Computed values

## Fe3Al2B2 (P2/m)
r²SCAN results
net spin moment: 0.00 μ_B/atom

## BiCuO2 (Immm)
r²SCAN results
cell volume per atom: 16.5 A^3/atom

## Y3MoO6 (R-3), neutral yttrium vacancy (V_Y), Y-rich
r2SCAN+U results
Δμ_tot: 1 μB

## Ta6Nb (R-3)
r²SCAN results
imaginary part of the dielectric constant due to interband transitions at 3 eV: 16
imaginary part of the dielectric constant due to interband transitions at 5 eV: 16

## K2AgZnCl5 (Cmc2_1)
r2SCAN+rVV10 results
Cl 3p electron count per atom (filled states): 5.7
normalized first moment of the occupied Cl 3p projected density of states about the VBM: -2.62 eV

## K2MgAu4S4 (Ibam)
r²SCAN results
unsigned quadrupole coupling constant (QCC) of Mg: 6.04 MHz
maximum magnesium nuclear quadrupole resonance (NQR) frequency: 1.62 MHz
S-site Vzz: -8.40 ×10²¹ V/m²
electric field gradient asymmetry η at the sulfur nucleus: 0.86
unsigned quadrupole coupling constant (QCC) of S: 14.1 MHz
maximum sulfur nuclear quadrupole resonance (NQR) frequency: 7.87 MHz

## KCaBr3 (0001) (R-3), 14.3 Å film
r²SCAN results
surface electron affinity: 2.77 eV

## SrTiN2 (P4/nmm)
HSE06 results
cell volume per atom: 14.4 A^3/atom

## GaAs, aluminum diffusing interstitially, 3+ charge state
RPA+ on r2SCAN's orbitals results
energy barrier for migration in three dimensions: 0.94 eV

## BaPt4Ag (F-43m)
PBEsol results
cell volume per atom: 18.8 A^3/atom

## PtNiS4 (P2/m), 2D form, 1 layer
PBEsol+DMFT results
long-time d-shell moment in the paramagnet (maximum over sites): 0.018 μB
largest instantaneous d-shell moment m_inst: 1.104 μB

## RhIrO4 (Cmmm)
HSE06 results
size of the largest magnetic moment inside any iridium atomic sphere: 0.57 μB
size of the largest magnetic moment inside any oxygen atomic sphere: 0.17 μB

## ZrTeO5 (C2/c), at 300 K
r²SCAN results
median phonon MFP for thermal transport: 44 nm
median group velocity of heat-carrying phonons: 4.8 km s⁻¹
median relaxation time τ of the heat carriers: 8.1 ps

## Ba3SiSe5 (I4/mcm)
EV93 results
theoretical bandgap energy: 2.02 eV
measured: Ba3SiSe5 (orthorhombic, Pnma): band gap 2.58 eV

## YGa3Ge (P6_3mc)
r²SCAN results
heat of formation: -0.45 eV/atom

## Mg(OH)2 (P-3m1)
HSE06 results
theoretical single-layer band gap: 4.79 eV

## MoGeSi (P-62m)
PET-OMat-S (machine-learned potential) results
lowest ω_opt(Γ) (< 0 if imaginary): 75.02 cm-1

## Cs2PbH4 (I4/mmm)
HSE06 results
remark: without LO-TO splitting
highest phonon wavenumber at q = 0 (without LO–TO splitting): 881 cm-1

## Rb2TeI4 (I4/mmm)
r2SCAN+rVV10 shifted to the HSE06 gap results
theoretical offset of the absorption onset above the band gap: 0.70 eV
optical absorption edge at 10 μm⁻¹ (direct transitions only): 3.26 eV
coefficient of direct absorption for 589 nm light: 0.00 per μm
limiting efficiency of a 0.5-micrometre-thick solar cell based on the direct absorption spectrum: 8.5 %

## Sc4GeTe4 (C2/m)
r2SCAN+SOC results
remark: The undoped crystal's own electrons and holes change the coefficient by 10 μV/K or more up to 10²⁰ per cm³ at 300 K, up to 10²⁰ at 600 K and up to 10²⁰ at 900 K, and the second set's often at heavier doping and lower temperature too. Those values, of which some even have their sign reversed, hang on the overlap, and on giving electrons and holes the same relaxation time. r2SCAN can close a real gap. HSE06 gives these bands no gap
σ/τ (undoped, best-conducting axis, 300 K): 43 ×10¹⁸ per Ω m s
σ/τ (undoped, best-conducting axis, 600 K): 45 ×10¹⁸ per Ω m s
σ/τ (undoped, best-conducting axis, 900 K): 49 ×10¹⁸ per Ω m s
second-largest eigenvalue of the σ/τ tensor at zero doping and 300 K: 42 ×10¹⁸ per Ω m s
second-largest eigenvalue of the σ/τ tensor at zero doping and 600 K: 44 ×10¹⁸ per Ω m s
second-largest eigenvalue of the σ/τ tensor at zero doping and 900 K: 46 ×10¹⁸ per Ω m s

## amorphous W51Hf39Ni10
r²SCAN results
remark: a learned potential made the glass; some cells are partly ordered; this method failed its lab check
thermal conductivity (electronic + lattice) at 300 K: 5.05 W m⁻¹ K⁻¹
electronic thermal conductivity at 300 K: 4.53 W m⁻¹ K⁻¹
phonon contribution to the thermal conductivity at 300 K: 0.52 W m⁻¹ K⁻¹

## SrAs2O6 (P63/mcm)
r2SCAN+rVV10 results
r2SCAN-BTE phonon thermal conductivity at 300 K, maximised over all directions: 19.21 W m⁻¹ K⁻¹

## Y2NiGe3 (Pmm2)
r²SCAN results
intensity reflection coefficient at 450 nm: 46 %
intensity reflection coefficient at 550 nm: 47 %
intensity reflection coefficient at 633 nm: 52 %
intensity reflection coefficient at 650 nm: 53 %

## Ca2AuBi (Fm-3m), -0.75% biaxial strain in the (001) plane
r²SCAN results
theoretical bandgap energy: 0.22 eV